{"compound": "SSe", "space_group": "No. 5", "method": "r²SCAN+rVV10 and r²SCAN", "remark": "signs depend on the cell's orientation", "piezo coefficient d34 [pC/N]": -9.2, "piezo coefficient d36 [pC/N]": -29.0}
{"compound": "Au6K4S5", "space_group": "No. 190", "method": "r²SCAN+rVV10 and r²SCAN", "remark": "signs depend on the cell's orientation", "piezo coefficient d11 [pC/N]": -4.5}